{"formula": "Cu9 La3 Ni2", "sg": "Immm", "xc": "r²SCAN", "volume of the unit cell [Å³]": 460.0, "number of formula units Z": 2}
{"formula": "Cu1 F8 Mg2", "sg": "C2/m", "xc": "GGA-PBEsol", "volume of the unit cell (22 atoms) [Å³]": 243.0}
{"formula": "Ba1 Mg1 S1 Se1", "sg": "Pmm2", "xc": "PET-MAD-S 1.6 (machine-learned potential)", "volume of the unit cell (Z = 2) [Å³]": 217.9, "volume per atom [Å³]": 27.24}
{"formula": "ScInSb2S6", "sg": "R3m", "xc": "r2SCAN+rVV10", "volume of the unit cell (hexagonal axes, Z = 3) [Å³]": 695.0, "volume per atom [Å³]": 23.17}
{"formula": "As1 Au1 Ca1", "sg": "P-6m2", "xc": "SCAN+rVV10", "volume of the unit cell [Å³]": 66.25, "number of formula units Z": 1}
{"formula": "Ga1 Sc3 Zn2", "sg": "P-3m1", "xc": "PET-MAD-S 1.6 (machine-learned potential)", "volume of the unit cell [Å³]": 111.3, "number of formula units Z": 1}
{"formula": "Mg1 O6 Sn3 Zn2", "sg": "P3m1", "xc": "rVV10", "volume of the unit cell (12 atoms) [Å³]": 192.4, "volume per atom [Å³]": 16.03}
{"formula": "Ge1 N2 Zn1", "sg": "P-6m2", "xc": "PBE+D3(BJ)", "volume of the unit cell [Å³]": 51.71, "number of formula units Z": 1}
{"formula": "CuAlSSe", "sg": "Pmm2", "xc": "r²SCAN", "volume of the unit cell [Å³]": 79.39, "number of formula units Z": 1, "volume per atom [Å³]": 19.85}
{"formula": "As1 Mg1 Se3", "sg": "R-3", "xc": "rev-vdW-DF2", "volume of the unit cell (hexagonal axes) [Å³]": 745.0, "number of formula units Z": 6}
{"formula": "Br3 Cl2 Nb1 Rb2 Se1", "sg": "Fmm2", "xc": "GGA-PBEsol", "volume of the unit cell [Å³]": 1094, "number of formula units Z": 4}
{"formula": "Fe8 Mn1 Ni3", "sg": "Pmmm", "xc": "HSE", "remark": "doubtful", "volume of the unit cell (12 atoms) [Å³]": 150.3}
{"formula": "Ge1 Ir2 O7", "sg": "C222_1", "xc": "r2SCAN+rVV10", "volume of the unit cell [Å³]": 1685, "number of atoms in the cell": 160, "volume per atom [Å³]": 10.53}
{"formula": "S6 Se1 Sn2 Zn5", "sg": "R3m", "xc": "DFT-LDA", "volume of the unit cell (hexagonal axes, Z = 3) [Å³]": 918.6}
{"formula": "Hg3SnZnTe5", "sg": "R3m", "xc": "GGA-PBEsol", "volume of the unit cell (hexagonal axes) [Å³]": 806.1, "number of atoms in the cell": 30, "volume per atom [Å³]": 26.87}
{"formula": "Au1 Ta3", "sg": "P4/mmm", "xc": "PET-MAD-S 1.6 (machine-learned potential)", "volume of the unit cell [Å³]": 70.70, "number of formula units Z": 1, "volume per atom [Å³]": 17.68}
{"formula": "C6 Ta5 W1", "sg": "C222", "xc": "PET-OMat-S (machine-learned potential)", "volume of the unit cell [Å³]": 334.2, "number of atoms in the cell": 24, "volume per atom [Å³]": 13.93}
{"formula": "CaHgGa2Br8", "sg": "R-3", "xc": "r2SCAN+rVV10", "volume of the unit cell (hexagonal axes) [Å³]": 1139, "number of atoms in the cell": 36}
{"formula": "Co1 Sn1", "sg": "Cmcm", "xc": "GGA-PBEsol", "volume of the unit cell [Å³]": 131.6, "number of formula units Z": 4, "volume per atom [Å³]": 16.45}
{"formula": "spinel ZnGa2O4", "sg": "Fd-3m", "xc": "r²SCAN", "volume of the unit cell (Z = 8) [Å³]": 577.6}
{"formula": "C1 N3 Nb4", "sg": "Cmmm", "xc": "GGA-PBEsol", "volume of the unit cell (16 atoms) [Å³]": 170.4, "volume per atom [Å³]": 10.65}
{"formula": "B19 MoIr", "sg": "Pmma", "xc": "GGA-PBE", "volume of the unit cell [Å³]": 59.90, "number of atoms in the cell": 4}
{"formula": "As1 In1 Mg1 Se1", "sg": "R3m", "xc": "HSE", "volume of the unit cell (hexagonal axes) [Å³]": 331.4, "number of formula units Z": 3, "volume per atom [Å³]": 27.62}
{"formula": "Mg2Pd5HgPb2", "sg": "R3m", "xc": "r²SCAN", "volume of the unit cell (hexagonal axes, Z = 3) [Å³]": 532.8, "volume per atom [Å³]": 17.76}
{"formula": "cubic Laves phase YRh2", "xc": "BEEF-vdW", "volume of the unit cell [Å³]": 436.1, "number of atoms in the cell": 24}
{"formula": "C2 Ca1 Cd1 O6", "sg": "R32", "xc": "r²SCAN", "volume of the unit cell (hexagonal axes, Z = 3) [Å³]": 361.5}
{"formula": "Co1 Ga5 Ti1", "sg": "P4/mmm", "xc": "rev-vdW-DF2", "volume of the unit cell [Å³]": 107.3, "number of atoms in the cell": 7}
{"formula": "As1 In1", "sg": "I4/m", "xc": "HSE", "volume of the unit cell (16 atoms) [Å³]": 375.3}
{"formula": "Ba1 O4 Sn1 Sr1", "sg": "Cmc2_1", "xc": "rigid-ion Morse (force field)", "remark": "doubtful", "volume of the unit cell [Å³]": 440.1, "number of formula units Z": 4}
{"formula": "In3 Li1 P2 Se2", "sg": "P-4m2", "xc": "MACE-MPA-0 (machine-learned potential)", "volume of the unit cell (Z = 1) [Å³]": 214.1}
{"formula": "Ag2 Cu1 Mn3", "sg": "Pm", "xc": "PET-OMat-S (machine-learned potential)", "remark": "doubtful", "volume of the unit cell [Å³]": 91.95, "number of atoms in the cell": 6}
{"formula": "Ag2 Au3 Pd4 Sn3", "sg": "P-3m1", "xc": "r²SCAN", "volume of the unit cell [Å³]": 212.0, "number of atoms in the cell": 12}